DFT results

compound & symmetry & functional & result \\
\hline
MgFeSnF6 & C2 & r2SCAN+U & mean Bader basin volume (Mg) 4.5 Å³; mean Bader basin volume (Fe) 10.0 Å³; mean Bader basin volume (Sn) 20.4 Å³; mean Bader basin volume (F) 15.4 Å³ \\
Ba$_{5}$Pd$_{2}$O$_{9}$ & P321, no. 150 & DFT-r2SCAN & mean Bader basin volume (Ba) 23.7 Å³; mean Bader basin volume (Pd) 10.8 Å³; mean Bader basin volume (O) 13.9 Å³ \\
Rb$_{2}$BeSiSe$_{4}$ & Fddd, no. 70 & r2SCAN+rVV10 & mean Bader basin volume (Rb) 29.5 Å³; mean Bader basin volume (Be) 2.4 Å³; mean Bader basin volume (Si) 7.9 Å³; mean Bader basin volume (Se) 40.4 Å³ \\
Pt19Ge12 & C2 & DFT-r2SCAN & mean Bader basin volume (Pt) 19.0 Å³; mean Bader basin volume (Ge) 12.9 Å³ \\
CaAg$_{2}$F$_{12}$ & P-4m2, no. 115 & r2SCAN+rVV10 & mean Bader basin volume (Ag) 9.9 Å³; mean Bader basin volume (Ca) 12.1 Å³; mean Bader basin volume (F) 14.4 Å³ \\
TiFe$_{2}$Pd$_{8}$ & C2/m, no. 12 & DFT-r2SCAN & mean Bader basin volume (Ti) 9.5 Å³; mean Bader basin volume (Fe) 10.8 Å³; mean Bader basin volume (Pd) 16.1 Å³ \\
ZrAgAu$_{6}$ & C2/m, no. 12 & DFT-r2SCAN & mean Bader basin volume (Zr) 12.8 Å³; mean Bader basin volume (Ag) 15.6 Å³; mean Bader basin volume (Au) 19.1 Å³ \\
C$_{15}$H$_{13}$Br$_{2}$ClN$_{2}$O$_{3}$ & P-1, no. 2 & r2SCAN+rVV10 & mean Bader basin volume (C) 9.7 Å³; mean Bader basin volume (H) 5.5 Å³; mean Bader basin volume (O) 16.1 Å³; mean Bader basin volume (N) 11.9 Å³; mean Bader basin volume (Br) 37.3 Å³; mean Bader basin volume (Cl) 28.7 Å³ \\
Sc$_{4}$Ir$_{2}$PdGa & R-3m, no. 166 & DFT-r2SCAN & mean Bader basin volume (Sc) 10.3 Å³; mean Bader basin volume (Ir) 27.9 Å³; mean Bader basin volume (Pd) 21.9 Å³; mean Bader basin volume (Ga) 20.3 Å³ \\
BaPtCuZn & R3m, no. 160 & DFT-r2SCAN & mean Bader basin volume (Ba) 29.2 Å³; mean Bader basin volume (Pt) 27.4 Å³; mean Bader basin volume (Cu) 18.3 Å³; mean Bader basin volume (Zn) 17.2 Å³ \\
Tl5PSe4Br2 & Amm2 & r2SCAN+rVV10 & mean Bader basin volume (Tl) 32.7 Å³; mean Bader basin volume (P) 15.0 Å³; mean Bader basin volume (Se) 32.2 Å³; mean Bader basin volume (Br) 35.5 Å³ \\
CdIn$_{6}$Br$_{8}$ & R-3, no. 148 & r2SCAN+rVV10 & mean Bader basin volume (Cd) 16.6 Å³; mean Bader basin volume (In) 31.4 Å³; mean Bader basin volume (Br) 36.0 Å³ \\
Ba$_{2}$MnTaO$_{6}$ & I4/mmm, no. 139 & r2SCAN+U & mean Bader basin volume (Ba) 21.0 Å³; mean Bader basin volume (Mn) 8.1 Å³; mean Bader basin volume (Ta) 8.9 Å³; mean Bader basin volume (O) 12.6 Å³ \\
GdZrSb & I4/mmm & r2SCAN+rVV10 & mean Bader basin volume (Gd) 20.9 Å³; mean Bader basin volume (Zr) 20.2 Å³; mean Bader basin volume (Sb) 35.6 Å³ \\
Zn$_{2}$MoO$_{4}$(SeO$_{3}$) & P2$_{1}$, no. 4 & DFT-r2SCAN & mean Bader basin volume (Zn) 9.8 Å³; mean Bader basin volume (Mo) 10.8 Å³; mean Bader basin volume (Se) 15.4 Å³; mean Bader basin volume (O) 15.3 Å³ \\
YbMgCd$_{2}$ & Fm-3m, no. 225 & DFT-r2SCAN & mean Bader basin volume (Yb) 17.7 Å³; mean Bader basin volume (Mg) 8.2 Å³; mean Bader basin volume (Cd) 33.3 Å³ \\
Ca$_{4}$In$_{3}$ & R-3m, no. 166 & DFT-r2SCAN & mean Bader basin volume (Ca) 17.6 Å³; mean Bader basin volume (In) 51.0 Å³ \\
C$_{12}$H$_{14}$O$_{4}$S & P2$_{1}$, no. 4 & r2SCAN+rVV10 & mean Bader basin volume (C) 9.5 Å³; mean Bader basin volume (H) 6.2 Å³; mean Bader basin volume (O) 15.8 Å³; mean Bader basin volume (S) 16.6 Å³ \\
WMo$_{5}$ & C2/m, no. 12 & DFT-r2SCAN & mean Bader basin volume (W) 17.0 Å³; mean Bader basin volume (Mo) 15.4 Å³ \\
Ba$_{2}$PtGaN & P2$_{1}$/m, no. 11 & r2SCAN+rVV10 & mean Bader basin volume (Ba) 26.3 Å³; mean Bader basin volume (Pt) 31.3 Å³; mean Bader basin volume (Ga) 15.1 Å³; mean Bader basin volume (N) 18.3 Å³ \\
KAmS$_{2}$ & R-3m, no. 166 & r2SCAN+rVV10 & mean Bader basin volume (K) 21.0 Å³; mean Bader basin volume (Am) 20.4 Å³; mean Bader basin volume (S) 32.6 Å³ \\
Cu$_{3}$Zn$_{2}$Si & P6$_{3}$/mmc, no. 194 & DFT-r2SCAN & mean Bader basin volume (Cu) 12.4 Å³; mean Bader basin volume (Zn) 12.7 Å³; mean Bader basin volume (Si) 14.1 Å³ \\
Pt5InSb & P4/mmm & DFT-r2SCAN & mean Bader basin volume (Pt) 18.7 Å³; mean Bader basin volume (In) 12.8 Å³; mean Bader basin volume (Sb) 16.4 Å³ \\
Ti5Zn & P-62m & DFT-r2SCAN & mean Bader basin volume (Ti) 16.0 Å³; mean Bader basin volume (Zn) 19.8 Å³ \\